Computed values

With DFT (PBE), we obtain for PbNbO3 [Pm-3m, no. 221] a cell volume of 68.14 Å³ and a number of atoms in the cell of 5.
Calculations on Ba3Zr2SnO9 [P4/mmm] with vdW-DF2 yield a conventional cell volume of 238.2 Å³ and a number of atoms in the cell of 15.
Calculations on Mg2ZnSb2 [Ibam, no. 72] with r2SCAN meta-GGA yield a cell volume V of 478.3 Å³, a number of atoms in the cell of 20 and a volume per atom of 23.92 Å³.
With r2SCAN meta-GGA, we obtain for double half-Heusler Ti2FeNiSb2 [I-42d] a conventional cell volume (24 atoms) of 406.6 Å³ and a volume per atom of 16.94 Å³.
With MACE-MPA-0 (machine-learned potential), we obtain for K2BaO2 [P-3m1, no. 164] a conventional cell volume of 114.6 Å³ and a number of atoms in the cell of 5.
With DFT (PBEsol), we obtain for Mo4AsP7 [P3m1, no. 156] a cell volume V of 195.2 Å³ and a number of formula units Z of 1.
Calculations on Ba2CuH6 [I4/mmm, no. 139] with SevenNet-0 (machine-learned potential) yield a cell volume V (Z = 2) of 249.1 Å³ and a volume per atom of 13.84 Å³.
With r2SCAN+D3(BJ), we obtain for MgSn2Zn3O6 [P4mm, no. 99] a unit cell volume of 185.4 Å³, a number of atoms in the cell of 12 and a volume per atom of 15.45 Å³.
With SevenNet-0+D3(BJ) (machine-learned potential), we obtain for Cs3RbSe2 [P-4m2, no. 115] a unit cell volume of 286.8 Å³ and a number of formula units Z of 1.
With vdW-DF-cx, we obtain for MgGeO2 [P4/nmm, no. 129] a volume of the conventional unit cell of 124.7 Å³, a number of atoms in the cell of 8 and a volume per atom of 15.59 Å³.
Calculations on beta-NaFeO2-type lithium indium sulfide with DFT (PBEsol) yield a unit-cell volume (16 atoms) of 359.5 Å³.
Calculations on InGaAs2 [P3m1, no. 156] with GFN1-xTB (tight binding) yield a volume of the conventional unit cell (8 atoms) of 201.8 Å³.
With DFT (PBEsol), we obtain for SnSiTe3 [C2/m, no. 12] a conventional cell volume of 651.9 Å³ and a number of atoms in the cell of 20.
Calculations on PtPd7 [Cmmm] with r2SCAN meta-GGA yield a conventional cell volume of 240.1 Å³ and a number of atoms in the cell of 16.
With DFT (PBEsol), we obtain for CsGaTe2 [C2/c] a cell volume V of 626.6 Å³ and a number of atoms in the cell of 16.
Calculations on TaVC2 [R-3m, no. 166] with r2SCAN meta-GGA yield a volume of the conventional unit cell (hexagonal axes, Z = 3) of 121.6 Å³.
With vdW-DF-cx, we obtain for Na2ZnGe2S6 [Cc, no. 9] a unit cell volume of 1008 Å³ and a number of formula units Z of 4.
Calculations on ScPd4Au4 [I4/mmm, no. 139] with r2SCAN meta-GGA yield a unit cell volume (18 atoms) of 294.8 Å³ and a volume per atom of 16.38 Å³.
Calculations on LaPd3Au2 [P6/mmm, no. 191] with r2SCAN meta-GGA yield a unit cell volume of 116.9 Å³ and a number of atoms in the cell of 6.
Calculations on Ga3AlN4 [Cm, no. 8] with DFT (PBEsol) yield a unit cell volume of 188.5 Å³ and a number of formula units Z of 2.
With r2SCAN meta-GGA, we obtain for NiPdSn2 [P21/m, no. 11] a conventional cell volume (Z = 2) of 145.8 Å³ and a volume per atom of 18.23 Å³.
Calculations on NaCu3Pd4O12 [Im-3, no. 204] with r2SCAN meta-GGA yield a cell volume V (Z = 2) of 409.6 Å³ and a volume per atom of 10.24 Å³.
With PBEsol+D3, we obtain for Zn2HgSeTe2 [I-4m2, no. 119] a unit cell volume (Z = 2) of 337.6 Å³ and a volume per atom of 28.14 Å³.
With r2SCAN+rVV10, we obtain for Cs2NiSb2 [Cmmm] a unit cell volume of 360.6 Å³ and a number of formula units Z of 2.